{"formula": "Cd5MgS4Te2", "sg": "Pmm2", "xc": "PBEsol", "volume of the unit cell (Z = 1) [Å³]": 327.3}